CaFe3Si2 (space group P63/mmc); r2SCAN; nearest-neighbour Fe–Si distance: 2.33 Å; nearest-neighbour Fe–Fe distance: 2.47 Å; nearest-neighbour Ca–Si distance: 3.09 Å
monoclinic Sr3Pd3Zn (space group C2/m); r2SCAN; nearest-neighbour Pd–Zn distance: 2.57 Å; nearest-neighbour Pd–Pd distance: 2.76 Å; nearest-neighbour Sr–Pd distance: 3.14 Å
NaTcCl5 (space group C2/c); r²SCAN+rVV10; nearest-neighbour Tc–Cl distance: 2.32 Å; nearest-neighbour Na–Cl distance: 2.77 Å
tetragonal CaLa2MgRu (space group P4/mmm); r2SCAN; nearest-neighbour La–Ru distance: 2.70 Å; nearest-neighbour Mg–Ru distance: 2.77 Å; nearest-neighbour Ca–Mg distance: 3.82 Å
monoclinic Pd8Cu3 (space group C2/m); r2SCAN; nearest-neighbour Pd–Cu distance: 2.67 Å; nearest-neighbour Pd–Pd distance: 2.67 Å
tetragonal ThIrSi3 (space group I4mm); r2SCAN; nearest-neighbour Ir–Si distance: 2.38 Å; nearest-neighbour Th–Si distance: 3.12 Å
orthorhombic Ta2NbRh (space group Ama2); r2SCAN; nearest-neighbour Ta–Nb distance: 2.56 Å; nearest-neighbour Ta–Ta distance: 2.58 Å; nearest-neighbour Ta–Rh distance: 2.86 Å
triclinic TlInSn2Cl8 (space group P-1); r²SCAN+rVV10; nearest-neighbour In–Cl distance: 2.48 Å; nearest-neighbour Sn–Cl distance: 2.57 Å; nearest-neighbour Tl–Cl distance: 3.13 Å
Tl3ZnBr5 (space group I4/mcm); r²SCAN+rVV10; nearest-neighbour Zn–Br distance: 2.40 Å; nearest-neighbour Tl–Br distance: 3.25 Å
hexagonal GdMgAu (space group P-62m); r2SCAN; nearest-neighbour Mg–Au distance: 2.79 Å; nearest-neighbour Gd–Au distance: 3.10 Å
Na3Cd2HfO6 (space group C2/m); r2SCAN; nearest-neighbour Hf–O distance: 2.10 Å; nearest-neighbour Cd–O distance: 2.27 Å; nearest-neighbour Na–O distance: 2.36 Å
monoclinic HI (space group C2/c); r²SCAN+rVV10; nearest-neighbour H–I distance: 1.64 Å
trigonal Ag6Mn3Cl14 (space group P3); r²SCAN+U; nearest-neighbour Mn–Cl distance: 2.33 Å; nearest-neighbour Ag–Cl distance: 2.54 Å
CsRbSnI4 (space group I4mm); r²SCAN+rVV10; nearest-neighbour Sn–I distance: 3.05 Å; nearest-neighbour Rb–I distance: 3.63 Å; nearest-neighbour Cs–I distance: 3.70 Å
monoclinic Rh2Pt8Ag (space group C2/m); r2SCAN; nearest-neighbour Rh–Pt distance: 2.72 Å; nearest-neighbour Pt–Pt distance: 2.73 Å; nearest-neighbour Pt–Ag distance: 2.80 Å
monoclinic RbCrI3 (space group C2/c); r²SCAN+U+rVV10; nearest-neighbour Cr–I distance: 2.76 Å; nearest-neighbour Rb–I distance: 3.63 Å